Simulation summary

[PBEsol+D3(BJ)] BaPbO₂ (P4/mmm, no. 123): unit cell volume (Z = 1) = 74.55 Å³
[PBE+D3(BJ)] Sn2GeSSe5 (Cm): unit cell volume (Z = 2) = 431.8 Å³
[LDA] InGaAs₂ (Cmmm, no. 65): unit cell volume = 423.9 Å³, number of atoms in the cell = 16
[N12] Sc₂PO (R3̄m, no. 166): unit cell volume (hexagonal axes) = 166.5 Å³, number of formula units Z = 3, volume per atom = 13.88 Å³
[HSE06+D3] KYbW2O8 (C2/c): unit cell volume (48 atoms) = 605.3 Å³, volume per atom = 12.61 Å³
[r2SCAN] MgAgAl4 (C2/m): unit cell volume = 205.2 Å³, number of formula units Z = 2, volume per atom = 17.10 Å³
[SevenNet-l3i5 (machine-learned potential)] Nb₂Ti₃V₄ (P3̄m1, no. 164) (remark: doubtful: it relaxed to a cell whose proportions differ from the given one's by over 8%): unit cell volume (Z = 1) = 140.4 Å³
[r2SCAN+rVV10] cubic ThTaN₃: unit cell volume (Z = 1) = 65.75 Å³
[vdW-DF3-opt2] CuAu₅ (Cmmm, no. 65): unit cell volume (Z = 2) = 198.9 Å³
[r2SCAN] Ti₄Ru (R3̄m, no. 166): unit cell volume (hexagonal axes, Z = 3) = 239.3 Å³
[PET-OMat-S (machine-learned potential)] PtNiSi (F-43m): unit cell volume = 169.7 Å³, number of formula units Z = 4
[AM05] BaMn2P2 (I4/mmm): unit cell volume (Z = 2) = 177.2 Å³, volume per atom = 17.72 Å³